Calculated properties

We ran r2SCAN on the ThCoSn (10-10) surface (P-62m) (ThCoSn termination above Sn) and found that its electron work function is 3.6 eV. When the TaNi3 (0001) surface (R-3m) (19.2 Å film) is calculated with SCAN+rVV10, the electron work function is 5.2 eV. We ran r2SCAN on the (001) surface of TiAl2 (Cmmm) (ending in Ti2Al over 3 Al) and found that its electron work function is 4.4 eV. We ran r2SCAN+rVV10 on the La3Ni3Ge2 (001) surface (Cmcm) (7.9 Å film) and found that its electron work function is 3.3 eV. When the Ca3Ag2Ge4 (010) surface (C2/m) (8.7 Å film) is calculated with LDA, the electron work function is 3.8 eV. When the Pa2Os6B (311) surface (Fm-3m) is calculated with r2SCAN, the electron work function is 4.2 eV. When the (11-20) surface of Ca3Mg2As3 (P63/mcm) is calculated with r2SCAN+rVV10, the electron work function is 3.1 eV. We ran HSE06 on the (10-10) surface of La3PdSn3Ge2 (P-62m) (13.2 Å film) (remark: doubtful) and found that its electron work function is 2.6 eV. We ran r2SCAN on the Ni2TaGa (111) surface (Fm-3m) (Ni termination above Ta) and found that its electron work function is 4.7 eV. When a (010) film of AuAg4Sn (about 9 Å thick (on the ordered crystal's own axes)) is calculated with PBEsol+D3, the electron work function is 4.4 eV. We ran PBEsol on the Heusler ErPd2In (110) surface (9.4 Å film) and found that its electron work function is 3.4 eV. We ran r2SCAN on the double perovskite Sr2NiReO6 (101) surface (O termination above SrO) and found that its electron work function is 2.9 eV. We ran HISS on a sheet of TaPt2S3Se3 (Cm) (2 layers) (remark: doubtful) and found that its electron work function is 4.6 eV. When the Ti3N4 (110) surface (Pm-3m) is calculated with r2SCAN+rVV10, the electron work function is 4.3 eV. When the RuIrO4 (101) surface (I4_1md) (Ru termination above O and IrO2) is calculated with r2SCAN, the electron work function is 4.1 eV. When the (100) surface of delta′-LiAl3 (Pm-3m) (ending in half a plane of LiAl over 2 Al) is calculated with r2SCAN, the electron work function is 3.9 eV. We ran r2SCAN+SOC on the (100) surface of BaCa2Au2 (I4/mmm) (7.2 Å film) and found that its electron work function is 2.8 eV. We ran r2SCAN on the Y3Au2 (201) surface (P4/mbm) (Au termination above Y) and found that its electron work function is 3.3 eV. We ran LDA on the SrNi2Ga2 (101) surface (I4/mmm) (11.5 Å film) and found that its electron work function is 4.3 eV. We ran r2SCAN on the (0001) surface of UCo4B (P6/mmm) (ending in UCo2 over 3 Co) and found that its electron work function is 4.1 eV. When the ScGa2Ge (111) surface (P4/mmm) is calculated with r2SCAN, the electron work function is 4.1 eV. We ran r2SCAN on the hexagonal FeGe (20-21) surface and found that its electron work function is 4.5 eV. We ran HSE06 on the (0001) surface of Cu3Si2 (R-3m) (9.8 Å film) (remark: doubtful) and found that its electron work function is 5.0 eV. We ran r2SCAN on the Sr2LaSi4 (001) surface (Immm) and found that its electron work function is 2.0 eV. When the (331) surface of TaCr2 (Fd-3m) (no spin) is calculated with r2SCAN+rVV10, the electron work function is 4.2 eV. When the (10-11) surface of Zr6CO (P-31c) (ending in O over Zr) is calculated with r2SCAN, the electron work function is 3.3 eV. We ran r2SCAN on the (011) surface of Sc2SbSe (Pmmn) (ending in Se over Sc) and found that its electron work function is 3.2 eV. When the RuSn (110) surface (Pm-3m) is calculated with r2SCAN, the electron work function is 4.6 eV. We ran RPBE on the SrRhSn4 (112) surface (Cmcm) and found that its electron work function is 3.7 eV. When the CsIF (001) surface (I4/mmm) (10.5 Å film) is calculated with PBEsol, the electron work function is 6.0 eV. When a (100) film of PdNiP (about 14 Å thick (on the ordered crystal's own axes), with Pt for the outermost Ni) is calculated with PBEsol, the electron work function is 5.3 eV. We ran r2SCAN on the BaScS2 (10-14) surface (R-3m) and found that its electron work function is 1.9 eV.